Calculated properties

trigonal K₂Pb₂Ge₂O₇ [P3̄] by DFT-PBEsol => cell volume V (Z = 1) 229.3 Å³, volume per atom 17.64 Å³
orthorhombic CdZn₄Se₄Te [Imm2] by r2SCAN+rVV10 => unit-cell volume (20 atoms) 492.3 Å³
tetragonal Ag₂BeSnSe₄ [I4̄2m] by r2SCAN+rVV10 => unit-cell volume 385.3 Å³, number of atoms in the cell 16, volume per atom 24.08 Å³
triclinic Hf₂Zr₂RuRh₃ [P1] by DFT (r2SCAN) => volume of the conventional unit cell (Z = 2) 283.4 Å³, volume per atom 17.71 Å³
rhombohedral YScSe₂ [R3̄m] by DFT (r2SCAN) => cell volume V (hexagonal axes, Z = 3) 265.1 Å³
Cd5SSeTe3 [R3m] by hybrid DFT (HSE06) => cell volume (hexagonal axes) 958.7 Å³, number of atoms in the cell 30
Sc3Pd2Si4 [C2/m] by DFT (r2SCAN) => unit cell volume 302.4 Å³, number of formula units Z 2
hexagonal Ge₂Sb₂Te₅ by r2SCAN+rVV10 => volume of the unit cell 268.7 Å³, number of atoms in the cell 9, volume per atom 29.86 Å³